1. ZnInAsSe [R3m]: SevenNet-0 (machine-learned potential) unit cell volume (hexagonal axes, 12 atoms) 323.1 Å³, volume per atom 26.92 Å³
2. In2GaP3 [P3m1]: MACE-MPA-0 (machine-learned potential) unit cell volume (6 atoms) 149.0 Å³
3. Cs2ZnGe3Se8 [P212121]: HSE06 cell volume V (56 atoms) 1873 Å³
4. Ga3Al2P4Sb [Imm2]: r2SCAN cell volume 438.9 Å³, number of formula units Z 2
5. CdSnSb2 [P3m1]: PBEsol cell volume 137.6 Å³, number of formula units Z 1
6. Na3Li4Ag2As3 [Cc]: r2SCAN+rVV10 unit cell volume 808.8 Å³, number of atoms in the cell 48
7. PdAu2Hg [P4/mmm]: r2SCAN conventional cell volume (Z = 1) 70.08 Å³
8. La3ZnCd [Cmcm]: SOGGA cell volume 550.5 Å³, number of formula units Z 4